DFT results

| formula | space group | case | method | remark | result |
|---|---|---|---|---|---|
| TiMoS2Se2 | P3m1, no. 156 | uniaxially strained by +3% along [11-20], zero transverse strain | r2SCAN+D3(BJ) | - | electronic DOS in a window of about ±0.2 eV centered on the Fermi energy 0.280 states/eV per atom; ΔE vs. the undeformed cell 9.256 meV/atom; stress along the uniaxial loading direction (positive for tension) 4.764 GPa |
| CTe2 | Pbcn, no. 60 | under 2 GPa | HSE06+D3 | - | calculated bandgap energy 0.59 eV |
| NbMoS4 | R3m, no. 160 | +3% [11-20]/[1-100] shear strain | r2SCAN meta-GGA | - | electronic DOS in a window of about ±0.2 eV centered on the Fermi energy 0.436 states/eV per atom |
| HfZr3Bi2As2 | P3m1, no. 156 | - | r2SCAN meta-GGA | - | average interband contribution to Im(ε) in the 800–2500 nm range 34 |
| amorphous SiO2/HfO2 with an oxide layer of Zr | - | - | r2SCAN meta-GGA | a learned potential made the glass | thickness increase 2.63 Å; ΔE per cation vs. crystalline oxide 0.368 eV |
| NiTeO4 | P21/c | - | r2SCAN+U and HSE06 | - | optical dielectric constant 4.30; ionic dielectric constant 7.06; RI 2.07; linear birefringence 0.090; normal-incidence reflectance below the band gap 0.122; electronic polarizability 8.26 Å³ per formula unit |
| Ag3Zn2Al3 | P-1, no. 2 | - | r2SCAN meta-GGA | - | Ag 4d orbital occupancy per atom 9.8; normalized first moment of the occupied Ag 4d projected density of states about E_F -5.82 eV; Zn 3d orbital occupancy per atom 10; normalized first moment of the occupied Zn 3d projected density of states about E_F -7.97 eV; Al 3p orbital occupancy per atom 2.7; normalized first moment of the occupied Al 3p projected density of states about E_F -4.11 eV |
| ZnNi3O4 | Pm-3m, no. 221 | - | r2SCAN+U | - | shear elastic modulus 100 GPa; elastic modulus (E) 259 GPa |
| TmPdSn | Pnma, no. 62 | - | r2SCAN meta-GGA | - | V/N 21.3 Å3/atom |
| Ba2TeSe2 | I4/mmm, no. 139 | I substitutional on Se | r2SCAN+rVV10 with HSE06 band edges | - | number of unpaired electrons (q = +1) 0.00; number of unpaired electrons (q = 0) 1; number of unpaired electrons (q = -1) 0.00 |
| Li2CdSiS4 | Pmn21, no. 31 | Si vacancy | HSE06 hybrid DFT | further charges may be stable | transition level (0/2+) above E_v 1.59 eV; transition level (0/2+) below E_c 2.28 eV; transition level (2-/0) above E_v 1.95 eV; transition level (2-/0) below E_c 1.91 eV; transition level (4-/2-) above E_v 3.70 eV; transition level (4-/2-) below E_c 0.17 eV |
| LuAl(BO3)2 | R-3, no. 148 | F substitutional on O | the study of a defect (r2SCAN, against HSE06's band edges) | - | energy of formation of the defect with the Fermi energy at the gap centre, in the growth limit that favours it 1.12 eV |
| Cu2InAlO4 | Pmma, no. 51 | neutral Al vacancy, 32-atom supercell, referenced to the pure elements | r2SCAN+D3(BJ)-ATM | doubtful: it includes the strain energy of another functional's geometry | energy of formation 9.87 eV |
| Sc5RuAl4 | P4/mmm, no. 123 | (001) surface plane, Al termination above Sc, Al, Sc, Al, Sc and Al | r2SCAN meta-GGA | - | vacuum work function 3.77 eV |
| Zr2Te3 | P-31c, no. 163 | (11-24) surface plane | r2SCAN meta-GGA | - | E_surf 0.54 J m-2 |
| K2CdNp3O12 | C2/m | - | r2SCAN shifted to the HSE06 gap | - | direct absorption onset at α = 1 μm⁻¹ 2.91 eV; calculated optical absorption onset relative to E_g 0.00 eV; direct absorption onset at α = 10 μm⁻¹ 4.24 eV; absorption coefficient at 589 nm from direct transitions 0.00 per μm; photovoltaic efficiency limit of a 0.5 μm film from direct optical transitions 1.3 % |